Computed values

Within DFT (r2SCAN), Sr$_{3}$Ag$_{3}$Al$_{8}$ (Immm, No. 71) is found to have a resistivity times mean free path along worst axis of 25.6 ×10⁻¹⁶ Ω m².